| crystal | symmetry | theory | result |
|---|---|---|---|
| Hf<sub>7</sub>ScN<sub>10</sub> | No. 1 | r²SCAN | unit-cell volume (Z = 1) 228.8 Å³; volume per atom 12.71 Å³ |
| MgO (magnesium oxide) | - | PET-OMAD-S+D3(BJ) (machine-learned potential) | unit-cell volume 73.10 Å³; number of atoms in the cell 8 |
| RhMo<sub>4</sub>B<sub>4</sub> | No. 38 | r²SCAN | cell volume 774.0 Å³; number of atoms in the cell 72 |
| In<sub>7</sub>Nb<sub>12</sub>Ta<sub>12</sub>C<sub>12</sub> | No. 160 | r²SCAN | unit cell volume (hexagonal axes) 1940 Å³; number of atoms in the cell 129; volume per atom 15.04 Å³ |
| PbO<sub>2</sub> (lead dioxide) | No. 141 | TM | conventional cell volume 196.2 Å³; number of atoms in the cell 12 |
| Hf2NbZr3C3N3 | P31m | GGA-PBE | unit-cell volume 146.4 Å³; number of formula units Z 1; volume per atom 12.20 Å³ |
| Y<sub>6</sub>AlC<sub>2</sub>Pb | No. 123 | DFT-LDA | unit cell volume (10 atoms) 221.6 Å³ |
| cubic Ag2LiRb3Si3Te9 | P213, no. 198 | r2SCAN+rVV10 | volume of the conventional unit cell 2647 Å³; number of formula units Z 4; volume per atom 36.77 Å³ |